Computed values

C₁₄H₈N₆O₄Pb (P2₁2₁2) by r2SCAN+rVV10 -> electron effective mass mn* (density of states) 6.6 m_0, effective density of states in the conduction band at 300 K 4.2e+20 cm⁻³, energy difference between the first and second conduction bands 0.00 eV, effective mass of a hole (m*h) 5.1 m_0, hole DOS effective mass 7.3 m_0, effective density of states in the valence band at 300 K 4.9e+20 cm⁻³
CsNaSeO₄ (P6₃) by DFT-r2SCAN -> electron effective mass mn* (density of states) 0.55 m_0, effective density of states in the conduction band at 300 K 1e+19 cm⁻³, energy difference between the first and second conduction bands 1.08 eV, effective mass of a hole (m*h) 18 m_0, hole DOS effective mass 25 m_0, effective density of states in the valence band at 300 K 3.2e+21 cm⁻³
Ag₂Sn₃Se₄ (C2/m) by r2SCAN+rVV10 -> electron effective mass mn* (density of states) 0.52 m_0, effective density of states in the conduction band at 300 K 9.4e+18 cm⁻³, energy difference between the first and second conduction bands 0.05 eV, effective mass of a hole (m*h) 0.34 m_0, hole DOS effective mass 0.83 m_0, effective density of states in the valence band at 300 K 1.9e+19 cm⁻³
K₃Tl₃VBr₈ (R3̄m) by r2SCAN+U+rVV10 -> electron effective mass mn* (density of states) 2.8 m_0, effective density of states in the conduction band at 300 K 1.2e+20 cm⁻³, energy distance to the next-lowest conduction band with the same spin orientation 0.25 eV, energy offset to the CBM of the other spin channel 0.18 eV, effective mass of a hole (m*h) 4.3 m_0, hole DOS effective mass 7.4 m_0
RbCoNbSe₃ (P2₁/m) by DFT-r2SCAN -> electron effective mass mn* (density of states) 1.8 m_0, effective density of states in the conduction band at 300 K 5.9e+19 cm⁻³, energy distance to the next-lowest conduction band with the same spin orientation 0.12 eV, effective mass of a hole (m*h) 2.7 m_0, hole DOS effective mass 5.3 m_0, effective density of states in the valence band at 300 K 3.1e+20 cm⁻³
double perovskite Ba₂LuOsO₆ by DFT-r2SCAN -> electron effective mass mn* (density of states) 1.5 m_0, effective density of states in the conduction band at 300 K 4.6e+19 cm⁻³, energy distance to the next-lowest conduction band with the same spin orientation 0.62 eV, effective mass of a hole (m*h) 2.3 m_0, hole DOS effective mass 3.5 m_0, effective density of states in the valence band at 300 K 1.6e+20 cm⁻³
C₁₁H₁₉ClN₂Pd (P1̄) by r2SCAN+rVV10 -> electron effective mass mn* (density of states) 5.1 m_0, effective density of states in the conduction band at 300 K 2.9e+20 cm⁻³, energy difference between the first and second conduction bands 0.18 eV, effective mass of a hole (m*h) 40 m_0, hole DOS effective mass 14 m_0, effective density of states in the valence band at 300 K 1.3e+21 cm⁻³
Ca₂BiScO₆ (P2₁/c) by DFT-r2SCAN -> electron effective mass mn* (density of states) 0.77 m_0, effective density of states in the conduction band at 300 K 1.7e+19 cm⁻³, energy difference between the first and second conduction bands 0.35 eV, effective mass of a hole (m*h) 3.6 m_0, hole DOS effective mass 5.7 m_0, effective density of states in the valence band at 300 K 3.4e+20 cm⁻³
RbNaMnCl₆ (P312) by r2SCAN+U+rVV10 -> electron effective mass mn* (density of states) 9.5 m_0, effective density of states in the conduction band at 300 K 7.3e+20 cm⁻³, energy distance to the next-lowest conduction band with the same spin orientation 0.01 eV, energy offset to the CBM of the other spin channel 1.73 eV, effective mass of a hole (m*h) 27 m_0, hole DOS effective mass 24 m_0
Ba₂YF₇ (P2₁/c) by DFT-r2SCAN -> electron effective mass mn* (density of states) 0.64 m_0, effective density of states in the conduction band at 300 K 1.3e+19 cm⁻³, energy difference between the first and second conduction bands 0.37 eV, hole DOS effective mass 19 m_0, effective density of states in the valence band at 300 K 2.1e+21 cm⁻³, energy separation between the two highest valence bands 0.00 eV
C₁₉H₁₄N₂O₃ (P1̄) by r2SCAN+rVV10 -> electron effective mass mn* (density of states) 8.5 m_0, effective density of states in the conduction band at 300 K 6.2e+20 cm⁻³, energy difference between the first and second conduction bands 0.02 eV, effective mass of a hole (m*h) 13 m_0, hole DOS effective mass 9.1 m_0, effective density of states in the valence band at 300 K 6.9e+20 cm⁻³
Ca₃Zr₂O₇ (Cmcm) by DFT-r2SCAN -> electron effective mass mn* (density of states) 1.0 m_0, effective density of states in the conduction band at 300 K 2.7e+19 cm⁻³, energy difference between the first and second conduction bands 0.14 eV, effective mass of a hole (m*h) 2.9 m_0, hole DOS effective mass 3.3 m_0, effective density of states in the valence band at 300 K 1.5e+20 cm⁻³